Calculated properties

We ran r2SCAN meta-GGA on Zn12(NH2)12ClF11 [Cm] and found that its maximum longitudinal piezoelectric constant e_33 is 0.84 C/m², its piezoelectric voltage coefficient g_33 along the direction of its maximum is 728.5 mV m/N, its maximum electromechanical coupling coefficient k_t² is 51.0 %, its highest piezoelectric coupling k² for thickness-shear vibration is 27.4 %, its highest e31,f of a substrate-clamped film is 0.49 C/m² and its maximum piezoelectric energy-harvesting FOM (e31,f)²/(ε_0ε_r) is 2.7 GPa.